* V5Mn4C3 in I4/mmm, double counting: fixed, bands: pbesol, kelvin: 600: PBEsol+DMFT at 600 K with a fixed double counting percentage of magnetic-ion-derived states at the poorer edge of the DMFT gap Eg, reported as 0 if Eg is zero or set by a wide band 0.00 %
* tetragonal Ti3Zn2Ga in #123, double counting: fixed, bands: pbesol, kelvin: 600: PBEsol+DMFT at 600 K with a fixed double counting percentage of magnetic-ion-derived states at the poorer edge of the DMFT gap Eg, reported as 0 if Eg is zero or set by a wide band 0.00 %
* trigonal SrRu3O9 in #164, double counting: following, bands: pbesol, kelvin: 600: PBEsol+DMFT at 600 K percentage of magnetic-ion-derived states at the poorer edge of the DMFT gap Eg, reported as 0 if Eg is zero or set by a wide band 0.00 %
* L10 CoNi: PBEsol+DMFT at 600 K with a fixed double counting percentage of magnetic-ion-derived states at the poorer edge of the DMFT gap Eg, reported as 0 if Eg is zero or set by a wide band 0.00 %